Calculated properties

## BaSrCu4 in P6/mmm, #191
DFT (r2SCAN) results
unit cell volume (6 atoms): 139.5 Å³

## Ag6Bi2SC4O16 in Fd-3, #203
DFT (PBEsol) results
volume of the unit cell (232 atoms): 3182 Å³

## Ga6AsN5 in P31m, #157
DFT (PBEsol) results
unit cell volume: 154.0 Å³
number of formula units Z: 1

## IrSn in Cmcm
DFT (PBEsol) results
cell volume: 153.1 Å³
number of atoms in the cell: 8
volume per atom: 19.14 Å³

## Ca3Ni2 in R-3
DFT (r2SCAN) results
volume of the unit cell (hexagonal axes): 1107 Å³
number of atoms in the cell: 45
volume per atom: 24.61 Å³

## CsB2C6 in Amm2
DFT (PBE) results
volume of the unit cell (18 atoms): 281.6 Å³

## Na2Tl3MnF9 in Pmc21, #26
PBE+U results
unit cell volume: 521.4 Å³
number of formula units Z: 2

## NaSnN in P63mc
vdW-DF-cx results
unit cell volume (6 atoms): 105.1 Å³
volume per atom: 17.51 Å³

## SrAg2GaAl in P4/nmm, #129
DFT (r2SCAN) results
unit-cell volume (10 atoms): 220.2 Å³

## cadmium germanium nitride in I-42d, #122
vdW-DF3-opt1 results
unit cell volume: 210.2 Å³
number of atoms in the cell: 16

## PtSbS in P213
DFT (r2SCAN) results
volume of the unit cell: 243.6 Å³
number of formula units Z: 4

## Zn2AuSbO6 in P21/c, #14
r2SCAN+rVV10 results
unit cell volume (20 atoms): 230.8 Å³

## Pb3HgSTe3 in R3m, #160
MACE-MPA-0 (machine-learned potential) results
conventional cell volume (hexagonal axes, Z = 3): 764.8 Å³
volume per atom: 31.87 Å³

## Ca2PoTe in P4/mmm
PET-MAD-S 1.6 (machine-learned potential) results
cell volume: 134.3 Å³
number of formula units Z: 1

## Cs7Fe4As4Cl5 in P4/mmm, #123
DFT (r2SCAN) results
unit cell volume: 593.8 Å³
number of atoms in the cell: 20

## K3InF6 in Pn-3, #201
DFT (r2SCAN) results
cell volume (Z = 4): 720.8 Å³

## Y3ZnGa3Ge2 in P-62m, #189
MACE-MPA-0 (machine-learned potential) results
volume of the unit cell: 186.3 Å³
number of formula units Z: 1

## Al3P2Sb in I-4m2, #119
DFT (r2SCAN) results
unit-cell volume (12 atoms): 278.3 Å³
volume per atom: 23.19 Å³

## K4HgP2 in R-3m, #166
HSE06+D3 results
unit cell volume (hexagonal axes): 703.1 Å³
number of atoms in the cell: 21

## VFe2NiPt2 in I4mm, #107
DFT (PBEsol) results
unit-cell volume (24 atoms): 305.2 Å³
volume per atom: 12.72 Å³

## Ag2MgSnSeS3 in Cm, #8
r2SCAN+rVV10 results
unit-cell volume: 389.1 Å³
number of atoms in the cell: 16

## Ga4SnSe7 in Pc, #7
HSE06+D3 results
remark: D3 may have made this false
conventional cell volume: 614.4 Å³
number of atoms in the cell: 24

## BST50 in P4mm, #99
rigid-ion Morse (force field) results
remark: doubtful
conventional cell volume: 124.5 Å³
number of atoms in the cell: 10
volume per atom: 12.45 Å³

## SnSi3O8 in Cmmm, #65
SevenNet-l3i5+D3(BJ) (machine-learned potential) results
volume of the unit cell: 213.6 Å³
number of formula units Z: 2